First-principles data

Calculations on Ba2Al2As3 (C2/m) with r2SCAN+rVV10 yield a B0 of 43 GPa.

With r2SCAN meta-GGA, we obtain for IrMgY4 (F-43m, No. 216) a B0 of 58 GPa.

With r2SCAN+D3(BJ), we obtain for C16H4F6P2Te2 (P-1, No. 2) a B0 of 11 GPa.

Calculations on IrSrBa3O6 (R-3c, No. 167) with r2SCAN meta-GGA yield a B0 of 98 GPa.

Calculations on Sc4Sb2SiP (P-3m1) with DFT (PBEsol) yield a B0 of 81 GPa.

With CHGNet 0.3.0 (machine-learned potential), we obtain for Fe2Ba3O5 (Immm, No. 71) a B0 of 72 GPa.

Calculations on OsNbSb (F-43m, No. 216) with r2SCAN meta-GGA yield a B0 of 196 GPa.

With r2SCAN meta-GGA, we obtain for Mn2ThSi2 (I4/mmm, No. 139) a B0 of 106 GPa.

Calculations on La2MgAg3Al4 (P-4m2) with r2SCAN meta-GGA yield a B0 of 75 GPa.

Calculations on ZnMgTeS (P3m1, No. 156) with r2SCAN meta-GGA yield a B0 of 52 GPa.

With r2SCAN+U, we obtain for V4CaO10 (Pmm2, No. 25) a B0 of 61 GPa.

Calculations on Ag3Pt (R-3m, No. 166) with r2SCAN meta-GGA yield a B0 of 140 GPa.

With r2SCAN meta-GGA, we obtain for PbSO3F4 (P213, No. 198) a B0 of 18 GPa.

With r2SCAN+rVV10, we obtain for RuLaSb2 (P4/nmm, No. 129) a B0 of 84 GPa.

Calculations on Ru3Rh (P-6m2) with r2SCAN meta-GGA yield a B0 of 323 GPa.

With r2SCAN meta-GGA, we obtain for PbPd2Tm2 (P4/mbm, No. 127) a B0 of 96 GPa.

With r2SCAN+rVV10, we obtain for Zn2Pb3S4 (R-3m, No. 166) a B0 of 59 GPa.

Calculations on Ni3Ru (Pm-3m, No. 221) with r2SCAN meta-GGA yield a B0 of 253 GPa.

With DFT (PBEsol), we obtain for AuMg3Ca2 (R-3m, No. 166) a B0 of 41 GPa.

Calculations on Ni9Pt2Co (P-3m1, No. 164) with EAM (force field) yield a B0 of 202 GPa.

Calculations on FeTaGe (Pnma, No. 62) with r2SCAN meta-GGA yield a B0 of 185 GPa.

With r2SCAN meta-GGA, we obtain for Pd2Ni3Co (C2/m, No. 12) a B0 of 190 GPa.

With r2SCAN+rVV10, we obtain for Zr3Se3S (Cm, No. 8) a B0 of 87 GPa.

With r2SCAN meta-GGA, we obtain for Ce3CuSiS7 (P63) a B0 of 66 GPa.

Calculations on Ba2Mn(OH)6 (P21/c) with r2SCAN+U yield a B0 of 44 GPa.

Calculations on AuPtRhLu (Pmmm, No. 47) with HISS yield a B0 of 174 GPa.

Calculations on MgSO3·5H2O (Cm, No. 8) with r2SCAN+rVV10 yield a B0 of 24 GPa.

Calculations on AlAu2Ti (P63/mmc, No. 194) with PET-OMat-S (machine-learned potential) yield a B0 of 133 GPa.

Calculations on Sr2Bi2O5 (Pnma) with r2SCAN meta-GGA yield a B0 of 50 GPa.

With r2SCAN meta-GGA, we obtain for CuPt2Lu (P4/mmm, No. 123) a B0 of 172 GPa.

With r2SCAN meta-GGA, we obtain for SnIn2Te (P-4m2, No. 115) a B0 of 36 GPa.

Calculations on Nb3ScO9 (C2/c, No. 15) with r2SCAN meta-GGA yield a B0 of 21 GPa.